DFT results

Compound  Symmetry  System  Functional  Remark  Result
tetragonal Hf2In3 intermetallic  P4/m  -  DFT (r2SCAN)  -  CIE 1976 lightness 77; colour parameter a* 1; CIELAB b* -1; chroma C* 2
BaBAsO5  P3121  -  DFT (r2SCAN)  -  magnetic moment per atom 0.0 Bohr magnetons per atom
hexagonal zirconium platinum germanide ZrPtGe  P-62m  -  MACE-MPA-0 (machine-learned potential)  -  elastic constant C44 91.90 GPa; Hill-averaged Poisson ratio 0.324; isotropic aggregate VP 4.619 km/s; transverse acoustic velocity vT in polycrystalline form 2.357 km/s; θD^el 302.8 K
Al0.3125Ga0.6875N/Al0.625Ga0.375N on Al0.625Ga0.375N(10−10)  -  -  HSE06 + spin-orbit coupling  -  conduction band offset (Al0.625Ga0.375N relative to Al0.3125Ga0.6875N) 0.356 eV; theoretical band gap of Al0.3125Ga0.6875N 4.012 eV; theoretical band gap of Al0.625Ga0.375N 4.620 eV
orthorhombic H2Li2Te  Immm  -  DFT (r2SCAN)  -  r2SCAN Eg w/o SOC 3.54 eV
monoclinic silver mercury indium sulfide AgHg2InS4  Cm  -  r2SCAN+rVV10  -  ε″ (interband, 0.5 eV) 2.1; ε″ (interband, 0.75 eV) 2.2; ε″ (interband, 1 eV) 2.2; ε″ (interband, 1.25 eV) 2.1; ε″ (interband, 1.5 eV) 2.1; ε″ (interband, 2 eV) 2.1
cubic nickel rhodium fluoride NiRhF6  Fm-3m  -  r2SCAN+U  -  average partial charge on nickel by Bader partitioning 1.62 e; average partial charge on rhodium by Bader partitioning 2.10 e; average partial charge on fluorine by Bader partitioning -0.62 e
orthorhombic WNi2Ir intermetallic  Pmmn  -  DFT (r2SCAN)  -  tungsten 5d density of states at the Fermi energy per eV per tungsten atom 0.74; nickel 3d density of states at the Fermi energy per eV per nickel atom 0.64; iridium 5d density of states at the Fermi energy per eV per iridium atom 0.63
orthorhombic radium germanide Ra2Ge(010) surface  Pnma  -  DFT (r2SCAN)  -  surface energy 0.4 J/m2
monoclinic thallium silver bismuth chloride TlAgBiCl6  C2  -  r2SCAN+rVV10 shifted to the HSE06 gap  -  theoretical absorption edge offset above Eg 0.02 eV; photon energy hν at the 10 per micron onset of direct absorption 0.90 eV; α_direct at λ = 589 nm 1.4 per μm; η_max of an ideal 0.5 μm thick solar cell (direct transitions only) 26.9 %
PuI2  P63mc  -  r2SCAN+rVV10  -  magnetic polarization J 0.60 T; spin polarization at the Fermi level 100 %
monoclinic zinc diarsenide  -  calculated at 300 K  DFT (r2SCAN)  -  frequency at 50% cumulative lattice thermal conductivity for 100 nm grains 54 cm^-1; frequency at 90% cumulative lattice thermal conductivity for 100 nm grains 118 cm^-1
EuZrAs2  R-3m  -  DFT (r2SCAN)  -  per-atom electron population of the occupied Eu(5d) states 1.8; per-atom electron population of the occupied Eu(4f) states 6.8; centroid of the occupied Eu 4f PDOS (EF = 0) -0.29 eV; per-atom electron population of the occupied Zr(4d) states 2.8; per-atom electron population of the occupied As(4s) states 1.5; centroid of the occupied As 4s PDOS (EF = 0) -10.68 eV
BaMg7Al5  Cm  neutral Mg vacancy (next to 6 Al, 1 Ba and 7 Mg), 26-atom cell  DFT (r2SCAN)  -  average outward relaxation of the first-neighbor shell around the defect -0.008 Å; maximum change in position of a host atom 0.179 Å
a-Y2O3  -  substitutional gallium on the yttrium site (GaY)  hybrid DFT (HSE06)  this method failed its lab check; a learned potential made the glass  CTL standard deviation across sites, (0/-1), relative to E_VBM 0.33 eV; CTL standard deviation across sites, (-1/-2), relative to E_VBM 0.39 eV; CTL standard deviation across sites, (0/-2), relative to E_VBM 0.28 eV
monoclinic gallium fluoride GaF2  C2/c  CB electrons  r2SCAN + spin-orbit coupling  -  thermopower at 900 K for a doping level of 1e+18 cm⁻³ -566 μV/K; thermopower at 900 K for a doping level of 1e+19 cm⁻³ -368 μV/K; thermopower at 900 K for a doping level of 1e+20 cm⁻³ -182 μV/K